DFT results

Calculations on monoclinic Fe3O5 in C2/c with r2SCAN+U yield a largest atomic moment of 3.88 μB, a magnetisation of 0.57 T, a size of the spin polarisation at Fermi level of 100 % and a lead of parallel spins over the best other order of -143 meV per magnetic atom.

Calculations on cubic MnLiSb in F-43m with r2SCAN+rVV10 yield a largest atomic moment of 4.29 μB, a magnetisation of 0.00 T and a lead of parallel spins over the best other order of -131 meV per magnetic atom.

With r2SCAN+U, we obtain for triclinic Co2F7 in P-1 a largest atomic moment of 3.28 μB, a magnetisation of 0.11 T and a lead of parallel spins over the best other order of -107 meV per magnetic atom.

With r2SCANh, we obtain for monoclinic TiFeO3 in Cc a largest atomic moment of 3.42 μB, a magnetisation of 0.00 T and a lead of parallel spins over the best other order of -29 meV per magnetic atom. When TiFeO3 (ilmenite, R-3) is measured, the ordered moment is 4 μB (for Fe).

With DFT-r2SCAN, we obtain for ZnMn2O3 in I-4m2 a largest atomic moment of 3.87 μB, a magnetisation of 0.00 T and a lead of parallel spins over the best other order of -220.9 meV per magnetic atom.

Calculations on orthorhombic NiLiH3 in Cmcm with DFT-r2SCAN yield a largest atomic moment of 0.37 μB, a magnetisation of 0.00 T, a size of the spin polarisation at Fermi level of 0.0 % and a lead of parallel spins over the best other order of -7 meV per magnetic atom.

Calculations on orthorhombic NiLu2BaO5 in Pnma with r2SCAN+U yield a largest atomic moment of 1.61 μB, a magnetisation of 0.00 T and a lead of parallel spins over the best other order of -2 meV per magnetic atom.

Calculations on Pu2RuPd in P4/mmm with DFT-PBE yield a largest atomic moment of 5.03 μB, a magnetisation of 1.41 T, a size of the spin polarisation at Fermi level of 90 % and a lead of parallel spins over the best other order of 10 meV per magnetic atom.